| Compound | Space group | Functional | Theoretical band-gap energy [eV] |
|---|---|---|---|
| Mg2TaN3 | Cmc2_1, orthorhombic | DFT-HSE06 | 4.2 |